* TlIrTeO₆ in Imma, orthorhombic: r2SCAN formation energy -0.9 eV/atom
* MnNi₂Au in P4/mmm, tetragonal: r²SCAN+SOC orbital moments (spins along c, Ni) 0.039 μB, orbital moments (spins along c, Au) 0.040 μB, orbital moments (spins along a, Au) 0.044 μB
* Mn₃FeNi₁₂ in P4/mmm, tetragonal: r2SCAN states at the Fermi level 0.40 per eV per atom
* La₂GaFeO₆ in R3̄, rhombohedral: PBEsol+DMFT (remark: not the ground state) largest lasting moment of a d shell in the paramagnet 4.676 μB, largest instantaneous moment of a d shell 4.706 μB
* NiScO₃ in P2₁/c, monoclinic: r²SCAN+U shear modulus 92 GPa, Young's modulus 240 GPa
* C54 TiSi₂: r2SCAN (remark: without LO-TO splitting) highest zone-center phonon frequency 438 cm-1
* W7Mo in R-3m: r2SCAN bulk modulus 314 GPa
* Ba0.9Ca0.1MoO4 in I41/a, random alloy: r2SCAN mixing energy 7.8 meV/atom, interaction parameter 0.517 eV per shared site, density 4.86 g/cm³, volume above Vegard's law 0.1 %
* InAs₃O₉ in Cc, monoclinic: r2SCAN (remark: signs depend on the cell's orientation) electrons' part of the Pockels coefficient (r23) -0.89 pm/V, electrons' part of the Pockels coefficient (r42) -0.91 pm/V, electrons' part of the Pockels coefficient (r33) 0.77 pm/V, electrons' part of the Pockels coefficient (r11) -0.41 pm/V, electrons' part of the Pockels coefficient (r13) 0.33 pm/V, electrons' part of the Pockels coefficient (r51) 0.33 pm/V
* B2 ScAl in Pm-3m: r2SCAN shear modulus 47 GPa, Young's modulus 118 GPa
* Fe₃Pd₄ in C2/m, monoclinic: r2SCAN nearest neighbours (Fe–Pd) 2.56 Å, nearest neighbours (Fe–Fe) 2.60 Å
* magnesiotaaffeite-2N'2S (Mg₃BeAl₈O₁₆): r²SCAN+SOC r2SCAN gap with the coupling 6.27 eV
* Hf₄Ti₃ in P6₃/m, hexagonal: r2SCAN field gradient Vzz (Ti) 0.83 ×10²¹ V/m², field gradient's asymmetry (Ti) 0.91, quadrupole coupling size (Ti) 4.95 MHz, highest NQR line (Ti) 0.965 MHz
* Ca3InGa2 in P4/mmm: r2SCAN interband ε2 (3 eV) 9.0, interband ε2 (5 eV) 4.3
* CsCrSnCl₆ in P312, trigonal: r²SCAN+U+rVV10 formation energy -1.5 eV/atom
* GaN, diffusion of interstitial Na, q=+1: RPA+ on r²SCAN's orbitals (remark: this method missed its lab check) migration barrier (along [0 0 1]) 2.54 eV
* CaNiCu in Cm: r2SCAN mean Bader charge (Ca) 1.27 e, mean Bader charge (Ni) -0.68 e, mean Bader charge (Cu) -0.59 e
* Li₅USe₅ in C2/m, monoclinic: r2SCAN mean electron effective mass 4.50 m_e
* HfVCu₂Ge₄ in P4mm, tetragonal: r2SCAN magnetisation 0.007 T, spin polarisation at Fermi level -10 %
* Ba₃RuPd₄Au₄ in P2, monoclinic: HSE06 calculated band gap 0.0 eV
* K₂HgSiTe₄ in I4̄2m, tetragonal: PET-MAD-S 1.6 (machine-learned potential) shear modulus (Hill average) 10.79 GPa, Young's modulus (Hill average) 27.21 GPa, elastic constant C11 30.24 GPa, elastic constant C12 13.27 GPa, elastic constant C13 7.68 GPa, elastic constant C33 55.91 GPa
* tetragonal Fe₂B(001)/orthorhombic BiVO₄(010) junction: r²SCAN+rVV10 shortest distance across 1.40 Å, interface dipole 0.23 eV
* Ag₉GaS₆ in P1, triclinic: r2SCAN formation energy -0.3 eV/atom; vs lab value: Ag9GaS6 (phase not stated): formation enthalpy = -393.9 kJ/mol, or -0.2552 eV/atom (298 K, EMF)
* CuGaVO₅ in Pnma, orthorhombic: r²SCAN+U largest altermagnetic splitting 0.10 eV, mean altermagnetic splitting 0.009 eV, lead of the best altermagnetic order over the best other 0.6 meV per magnetic atom